Computed values

[DFT (r2SCAN)] Y2Au2Pb (space group P42/mnm), neutral Au vacancy, Au-rich: unrelaxed formation energy = 1.79 eV
[DFT (r2SCAN)] monoclinic barium copper oxide Ba2Cu2O3 (space group C2/m), neutral Ba vacancy (VBa), in the barium-rich limit: unrelaxed formation energy = 7.57 eV, change of net moment = 2 μB
[DFT (r2SCAN)] 3R-silver gallium oxide, neutral O vacancy (VO), in the oxygen-rich limit: unrelaxed formation energy = 4.53 eV, change of net moment = 0.0 μB
[DFT (r2SCAN)] lutetium aluminum garnet (LuAG), neutral Al vacancy (VAl), under aluminum-rich conditions, 24d position at fractional coordinates 0.38, 0, 0.25: unrelaxed formation energy = 13.02 eV, change of net moment = 1 μB
[DFT (r2SCAN)] pyrochlore scandium disilicate (space group Fd-3m), neutral O vacancy (VO), 48f position, fractional coordinates 0.43, 0.12, 0.12, oxygen-rich environment: unrelaxed formation energy = 6.94 eV, change of net moment = 0.0 μB
[r2SCAN+rVV10] hexagonal barium platinum antimonide BaPtSb (space group P-6m2), neutral Sb vacancy (VSb), in the antimony-rich limit (remark: ends as Pt on Sb's site beside a vacancy of Pt): unrelaxed formation energy = 3.33 eV, change of net moment = 0.0 μB
[DFT (r2SCAN)] cubic V-Sn compound V3Sn (space group Pm-3n), neutral vanadium vacancy (Vac_V), in the vanadium-rich limit: unrelaxed formation energy = 2.03 eV, change of net moment = 2.9 μB
[r2SCAN+rVV10] SrSn3Sb4 (space group Pnma), neutral Sn vacancy, site 4c at 0.46 0.25 0.85, Sn-rich (remark: ends as Sb on Sn's site beside a vacancy of Sb): unrelaxed formation energy = 3.25 eV
[DFT (r2SCAN)] rhombohedral Ca-Mg-Ni compound CaMg2Ni9 (space group R-3m), neutral Ni vacancy (VNi), 6c position, (x, y, z) = (0, 0, 0.33), nickel-rich environment: unrelaxed formation energy = 0.98 eV, change of net moment = -0.5 μB
[DFT (r2SCAN)] Ti5CuSb3 (space group P63/mcm), neutral Sb vacancy, Sb-rich: unrelaxed formation energy = 4.13 eV
[DFT (r2SCAN)] KGa3 (space group I-4m2), neutral Ga vacancy, site 8i at 0.31 0 0.39, Ga-rich: unrelaxed formation energy = 1.56 eV
[DFT (r2SCAN)] orthorhombic strontium magnesium silicide SrMgSi (space group Pnma), neutral Si vacancy (VSi), in the silicon-rich limit: unrelaxed formation energy = 2.66 eV, change of net moment = 1.8 μB